Computed values

amorphous ZrO₂-La₂O₃-HfO₂ (molar ratio 68.3:22:9.8) by r²SCAN (remark: a learned potential made the glass) -> dielectric constant κ (static) 22.963
amorphous Al₂O₃-La₂O₃ (49 mol% La₂O₃, balance Al₂O₃) by r²SCAN (remark: a learned potential made the glass) -> dielectric constant κ (static) 16.539
amorphous In83W17 oxide by r²SCAN (remark: a learned potential made the glass) -> dielectric constant κ (static) 17.873
amorphous Si₀.₅₉B₀.₂₃La₀.₁₈O₀.₇₄N₀.₇₁ by r²SCAN (remark: a learned potential made the glass) -> dielectric constant κ (static) 9.69
amorphous Te₆₄Ge₂₈Si₈ by r²SCAN (remark: a learned potential made the glass) -> dielectric constant κ (static) 22.557
amorphous TiO₂-Nb₂O₅-HfO₂ (molar ratio 67.5:25:7.5) by r²SCAN (remark: a learned potential made the glass) -> dielectric constant κ (static) 27.158
amorphous In₂O₃-SnO₂-SiO₂-MgO (molar ratio 18.3:36.7:33.1:11.8) by r²SCAN (remark: a learned potential made the glass) -> dielectric constant κ (static) 12.177
amorphous SiO₂-B₂O₃-Li₂O (molar ratio 85.1:10.3:4.6) by r²SCAN (remark: a learned potential made the glass) -> dielectric constant κ (static) 4.127